Computed values

Formula; Space group; Theory; Result
AgZnIn; P3m1; HSE03; "cell volume 58.96 Å³; number of atoms in the cell 3"
Zn4SSe3; P3m1; r²SCAN; "conventional cell volume 175.6 Å³; number of formula units Z 1; volume per atom 21.94 Å³"